Crystal  Symmetry  Case  Theory  Mean width of the phonons, as a share of their frequency, at 300 K by the Boltzmann equation in r2SCAN [%]  Share of the lattice thermal conductivity that is tunnelling between modes at 300 K by the Boltzmann equation in r2SCAN [%]
Sn2Ru4TaY  P4/mmm  temperature: 300  Boltzmann equation in r²SCAN  0.35  1.04